We ran r²SCAN+rVV10 on non-crystalline Ge₃₄As₁₅Se₅₁ (at.%) (remark: a learned potential made the glass; this method failed its lab check; its conductivities tend to be low) and found that its AF thermal conductivity at 100 K is 0.148 W m-1 K-1, its AF thermal conductivity at 150 K is 0.159 W m-1 K-1, its AF thermal conductivity at 200 K is 0.164 W m-1 K-1, its AF thermal conductivity at 250 K is 0.166 W m-1 K-1, its AF thermal conductivity at 400 K is 0.169 W m-1 K-1 and its AF thermal conductivity at 500 K is 0.170 W m-1 K-1.
When non-crystalline Ge₂₇Te₃₆Se₂₇S₁₀ (at.%) is calculated with r²SCAN+rVV10 (remark: a learned potential made the glass; this method failed its lab check; its conductivities tend to be low), the AF thermal conductivity at 600 K is 0.136 W m-1 K-1.
We ran r²SCAN+rVV10 on amorphous B56Si22H14O8 at 1.694 g/cm³ (remark: a learned potential made the glass; this method failed its lab check; its conductivities tend to be low) and found that its AF thermal conductivity at 100 K is 0.260 W m-1 K-1, its AF thermal conductivity at 150 K is 0.361 W m-1 K-1, its AF thermal conductivity at 200 K is 0.428 W m-1 K-1, its AF thermal conductivity at 250 K is 0.473 W m-1 K-1, its AF thermal conductivity at 400 K is 0.543 W m-1 K-1 and its AF thermal conductivity at 500 K is 0.565 W m-1 K-1.
When non-crystalline (SiO₂)₀.₈₉₅(Y₂O₃)₀.₀₇₂(La₂O₃)₀.₀₃₃ is calculated with r²SCAN+rVV10 (remark: a learned potential made the glass; this method failed its lab check; its conductivities tend to be low), the AF thermal conductivity at 100 K is 0.392 W m-1 K-1, the AF thermal conductivity at 150 K is 0.532 W m-1 K-1, the AF thermal conductivity at 200 K is 0.629 W m-1 K-1, the AF thermal conductivity at 250 K is 0.700 W m-1 K-1, the AF thermal conductivity at 400 K is 0.831 W m-1 K-1 and the AF thermal conductivity at 500 K is 0.879 W m-1 K-1.